{"compound": "Y2Si3O3N4", "space_group": "P-42_1m, No. 113", "system": "conduction-band electrons", "method": "r2SCAN+SOC", "maximum PF/τ at 300 K [×10¹⁰ W/(m K² s)]": 3.3, "maximum PF/τ at 600 K [×10¹⁰ W/(m K² s)]": 8.8, "maximum PF/τ at 900 K [×10¹⁰ W/(m K² s)]": 15}
{"compound": "Heusler Ni2ZrIn(100) surface", "space_group": "Fm-3m, No. 225", "system": "outermost layer 2 Ni, subsurface ZrIn", "method": "r²SCAN", "vacuum work function [eV]": 4.42}